{"formula": "IrNiCu", "sg": "I4mm", "xc": "SevenNet-0 (machine-learned potential)", "unit-cell volume (Z = 2) [Å³]": 74.14, "volume per atom [Å³]": 12.36}
{"formula": "C20H40Ag2N2O6S8", "sg": "P-1", "xc": "r²SCAN+rVV10", "unit-cell volume (Z = 1) [Å³]": 743.3}
{"formula": "Fe2Pt2Ni3", "sg": "C2/m", "xc": "MACE-MPA-0 (machine-learned potential)", "unit-cell volume (14 atoms) [Å³]": 179.3, "volume per atom [Å³]": 12.81}
{"formula": "TiFe5Co6", "sg": "P2/m", "xc": "DFT-LDA", "unit-cell volume (12 atoms) [Å³]": 129.2}
{"formula": "Ca2MgP2O8", "sg": "R-3m", "xc": "MACE-MPA-0 (machine-learned potential)", "unit-cell volume (hexagonal axes) [Å³]": 443.6, "number of atoms in the cell": 39}
{"formula": "OsC2O2IBr", "sg": "Cc", "xc": "r²SCAN+rVV10", "unit-cell volume (28 atoms) [Å³]": 577.9}
{"formula": "ordered Cd0.2Hg0.6Zn0.2Te", "sg": "R3m", "xc": "optB88-vdW", "unit-cell volume (hexagonal axes) [Å³]": 1055, "number of atoms in the cell": 30}
{"formula": "Ti4CoRh", "sg": "P4/mmm", "xc": "r²SCAN", "unit-cell volume [Å³]": 88.09, "number of atoms in the cell": 6, "volume per atom [Å³]": 14.68}
{"formula": "Nb6PtPd", "sg": "P4/mmm", "xc": "GGA-PBE", "unit-cell volume [Å³]": 138.4, "number of formula units Z": 1, "volume per atom [Å³]": 17.30}
{"formula": "YTiAg4", "sg": "Cmmm", "xc": "SCAN", "unit-cell volume (Z = 2) [Å³]": 226.6}
{"formula": "LuAlO3", "sg": "R32", "xc": "GGA-PBE", "unit-cell volume (hexagonal axes) [Å³]": 333.9, "number of atoms in the cell": 30}
{"formula": "Bi2SnTe4", "sg": "R-3m", "xc": "r²SCAN+rVV10", "unit-cell volume (hexagonal axes, 21 atoms) [Å³]": 714.8, "volume per atom [Å³]": 34.04}